Calculated properties

| Crystal | Symmetry | System | observed | Theory | Remark | Result |
|---|---|---|---|---|---|---|
| BeMgCd2TeSe3 | Cm, monoclinic | - | - | PBEsol | - | directionally averaged hole effective mass (harmonic mean) 0.315 m₀; VRH shear modulus G 19.39 GPa; Hill-averaged Young's modulus 51.79 GPa; highest Gamma-point phonon wavenumber of the calculated cell 438.4 cm^-1; ΔE_mix vs. P-42m BeMgCd2Te4 and P-42m BeMgCd2Se4 13.56 meV atom⁻¹; VRH Poisson's ratio 0.335 |
| Mg4HgSeTe4 | I-4, tetragonal | - | - | GLLB-SC | - | directionally averaged hole effective mass (harmonic mean) 0.503 m₀ |
| InGa5PAs5 | P1, triclinic | - | - | r2SCAN | - | directionally averaged hole effective mass (harmonic mean) 0.127 m₀; ΔE_mix vs. Cm Ga6PAs5 and Cm In6PAs5 15.08 meV atom⁻¹ |
| Ba3HfTi2O9 | P-3m1 | - | - | r2SCAN+D3(BJ)-ATM | - | directionally averaged hole effective mass (harmonic mean) 1.233 m₀; highest Gamma-point phonon wavenumber of the calculated cell 785.5 cm^-1 |
| Ca2Na2SeTeF2 | P4mm, tetragonal | - | - | vdW-DF | - | directionally averaged hole effective mass (harmonic mean) 0.721 m₀ |
| ScTaN2O | Pmc21 | - | - | AM05 | - | directionally averaged hole effective mass (harmonic mean) 0.644 m₀ |
| Cd2ZnS2Te | Cm, monoclinic | - | - | PBEsol | - | directionally averaged hole effective mass (harmonic mean) 0.567 m₀; VRH shear modulus G 19.68 GPa; Hill-averaged Young's modulus 52.94 GPa; VRH Poisson's ratio 0.345; v_L (polycrystal) 3.982 km/s |
| tetragonal WO3 | P4/ncc | -0.75% uniaxial strain along [001] | - | r2SCAN | doubtful | directionally averaged hole effective mass (harmonic mean) 1.753 m₀ |
| Zn4SSeTe2 | I-42m, tetragonal | - | - | PBEsol | - | directionally averaged hole effective mass (harmonic mean) 0.211 m₀; VRH shear modulus G 26.98 GPa; Hill-averaged Young's modulus 70.24 GPa; single-crystal elastic constant C11 82.74 GPa; single-crystal elastic constant C12 47.89 GPa |
| Ba5Bi4 | Cmce, orthorhombic | - | - | r2SCAN | doubtful: the gap is so narrow that the bands may be inverted | directionally averaged hole effective mass (harmonic mean) 0.531 m₀ |
| carbon disulphide (CS2) | Pa-3, cubic | - | - | LDA | - | directionally averaged hole effective mass (harmonic mean) 1.211 m₀ |
| C6H10O6 | C2, monoclinic | - | - | rVV10 | doubtful | directionally averaged hole effective mass (harmonic mean) 3.182 m₀ |
| orthorhombic tin(II) selenide | Pnma, orthorhombic | sheared by +3.6% between the [100] and [010] axes | unstrained SnSe (orthorhombic, Pnma): hole mass 0.15 m_e (density-of-states) | rev-vdW-DF2 | - | directionally averaged hole effective mass (harmonic mean) 0.253 m₀; median of the optical transition energies 2.418 eV; strain-induced change in total energy 1.235 meV atom⁻¹; tangential stress 0.398 GPa |
| AgBC4N4 | P-43m | -1.6% uniaxial strain along [001] | - | LDA | doubtful | directionally averaged hole effective mass (harmonic mean) 5.573 m₀ |
| Be2Sn2P3As | C2 | - | - | r2SCAN | - | directionally averaged hole effective mass (harmonic mean) 0.230 m₀; VRH shear modulus G 52.90 GPa; Hill-averaged Young's modulus 128.9 GPa; VRH Poisson's ratio 0.218; v_L (polycrystal) 5.841 km/s |
| ordered CdS0.75Te0.25 | P3m1, trigonal | - | - | r2SCAN | - | directionally averaged hole effective mass (harmonic mean) 0.271 m₀ |
| GaS | R-3m | +2% biaxial strain in the (10-10) plane, other dimensions held | - | r2SCAN+D3(BJ) | - | directionally averaged hole effective mass (harmonic mean) 0.522 m₀; strain-induced change in total energy 4.093 meV atom⁻¹; average in-plane normal stress (+ tensile, − compressive) 1.550 GPa |
| FrK2As | Fm-3m, cubic | - | - | r2SCAN+D4 | doubtful | directionally averaged hole effective mass (harmonic mean) 0.416 m₀ |
| alpha-boron | R-3m, rhombohedral | ε_[11-20] = +0.8%, uniaxial | unstrained B (β-rhombohedral, R-3m): hole mass 1.8 m_e | r2SCAN | - | directionally averaged hole effective mass (harmonic mean) 0.278 m₀; strain-induced change in total energy 0.565 meV atom⁻¹; σ (uniaxial, tension positive) 3.262 GPa |
| MgCd2Te3 | P3m1, trigonal | - | - | PBEsol+D3 | - | directionally averaged hole effective mass (harmonic mean) 0.234 m₀ |
| trirutile-type magnesium tantalate | - | under uniaxial strain of +3% in the [110] direction, other dimensions fixed | - | r2SCAN+SOC | - | directionally averaged hole effective mass (harmonic mean) 2.142 m₀; strain-induced change in total energy 12.26 meV atom⁻¹; σ (uniaxial, tension positive) 11.07 GPa |
| ZnAlAsTe | R3m, rhombohedral | - | - | LDA | - | directionally averaged hole effective mass (harmonic mean) 0.207 m₀ |
| Ca3In2O6 | I4/mmm, tetragonal | - | - | r2SCAN | - | directionally averaged hole effective mass (harmonic mean) 0.907 m₀ |
| Rb2Li4Ac2Bi3Sb | Cm, monoclinic | - | - | PBEsol | - | directionally averaged hole effective mass (harmonic mean) 0.206 m₀; VRH shear modulus G 18.12 GPa; Hill-averaged Young's modulus 43.11 GPa; highest Gamma-point phonon wavenumber of the calculated cell 343.7 cm^-1; ΔE_mix vs. P-3m1 RbLi2AcBi2 and P-3m1 RbLi2AcSb2 0.720 meV atom⁻¹; VRH Poisson's ratio 0.189 |